Calculated properties

## tetragonal Ga4NPAs2 (P-42m, No. 111)
HSE12s results
cell volume: 150.3 Å³
number of atoms in the cell: 8

## rhombohedral HgZn4SeTe4 (R3m, No. 160)
PET-OMAD-S+D3(BJ) (machine-learned potential) results
cell volume (hexagonal axes): 811.7 Å³
number of formula units Z: 3

## tetragonal Ir2Zn2B (P4/mbm, No. 127)
GGA-PBEsol results
cell volume: 131.6 Å³
number of atoms in the cell: 10

## orthorhombic PbO (lead(II) oxide) (Cmce, No. 64)
r2SCAN+rVV10 results
cell volume: 299.0 Å³
number of atoms in the cell: 16